* Ca3N2 (space group P63/mmc): PBEsol lowest optical phonon frequency at Γ (imaginary shown as negative) 83.63 cm^-1, αV/3 (300 K) 7.969 10⁻⁶/K, linear thermal expansion coefficient perpendicular to the c axis at 300 K 6.640 10⁻⁶/K, linear thermal expansion coefficient parallel to the c axis at 300 K 10.63 10⁻⁶/K, overall Grueneisen parameter (T = 300 K) 0.888, Cp at 300 K 108.25 J/(mol K); vs measured: Ca3N2 (Ia-3): heat capacity = 113 J/(mol K) (single crystal, 298 K)